CaNi₄O₈ (R3̄m), (0001) in-plane biaxial strain of +1%
functional: r2SCAN
cell parameter a: 5.714 Å
length of lattice vector c: 16.58 Å
ρ: 4.281 g/cc
mean distance to the closest neighbouring atom: 1.927 Å
minimum distance from Ca to its nearest neighbors: 2.366 Å
maximum distance from Ca to its first-shell neighbors: 2.366 Å

jadarite NaLiHSiB₃O₈
functional: LAK
cell parameter a: 6.737 Å
lattice constant b: 13.772 Å
length of lattice vector c: 7.656 Å
lattice angle β: 124.07 °

TiSi₃C₄ (Amm2)
functional: r2SCAN
cell parameter a: 3.132 Å
lattice constant b: 6.315 Å
length of lattice vector c: 8.920 Å
ρ: 3.391 g/cc
mean distance to the closest neighbouring atom: 1.903 Å
minimum distance from C to its nearest neighbors: 1.875 Å

cadmoselite (cadmium selenide)
functional: HSE06
cell parameter a: 4.349 Å
length of lattice vector c: 7.089 Å
ρ: 5.474 g/cc
mean distance to the closest neighbouring atom: 2.660 Å
Se–neighbour distance averaged over the 4 closest atoms: 2.662 Å
expt.: a = 6.05 Å, density = 5.66 g/cm³ (cadmoselite, wurtzite type, X-ray density)